MACE-MPA-0 (machine-learned potential) predicts that Mn6RuPtN2 (manganese ruthenium platinum nitride) [P4/mmm] has a cell volume (10 atoms) of 112.0 Å³ and a volume per atom of 11.20 Å³.

PBEsol gives TiCoGa2 intermetallic [Cmcm] a cell volume of 220.1 Å³, a number of formula units Z of 4 and a volume per atom of 13.76 Å³.

r2SCAN gives cubic SiV3 a unit cell volume (Z = 2) of 102.7 Å³ and a volume per atom of 12.83 Å³.

r2SCAN+rVV10 predicts that Bi2ClTe [R-3m] has a unit cell volume (hexagonal axes) of 819.6 Å³, a number of atoms in the cell of 24 and a volume per atom of 34.15 Å³.

optB86b-vdW predicts that GeTeTi [P4/nmm] has a volume of the unit cell (Z = 2) of 116.0 Å³.

PBEsol gives Cu3HgS3Te [P3m1] a volume of the conventional unit cell (Z = 1) of 162.3 Å³ and a volume per atom of 20.28 Å³.

PBEsol gives LiTi2B6 [C2/m] a volume of the unit cell of 303.1 Å³ and a number of atoms in the cell of 36.

LDA predicts that Ca2CdNi2 intermetallic [Immm] has a cell volume (Z = 2) of 191.3 Å³ and a volume per atom of 19.13 Å³.

r2SCAN predicts that Mg5Ir2Pt [P4/mmm] has a volume of the unit cell of 130.4 Å³, a number of atoms in the cell of 8 and a volume per atom of 16.30 Å³.

r2SCAN predicts that LiAgGa2Se4 (lithium silver gallium selenide) [I-42m] has a cell volume V (16 atoms) of 382.6 Å³.

PBEsol predicts that Au3Zn intermetallic [Pm-3m] has a unit-cell volume of 65.04 Å³ and a number of formula units Z of 1.

r2SCAN predicts that ZrMo3Ga2C2 [P3m1] has a conventional cell volume (Z = 1) of 112.2 Å³.

r2SCAN predicts that Ni5PdSbTe2 [I4mm] has a unit cell volume of 291.1 Å³ and a number of atoms in the cell of 18.

r2SCAN gives Lu2Fe3CoSi4 [C222] a unit cell volume of 292.6 Å³ and a number of atoms in the cell of 20.

PBEsol predicts that CaCu2Au3 intermetallic [P6/mmm] has a unit cell volume of 108.0 Å³ and a number of formula units Z of 1.

HSE06 gives As3Li4PZn4 [Cm] a unit-cell volume of 394.0 Å³, a number of formula units Z of 2 and a volume per atom of 16.41 Å³.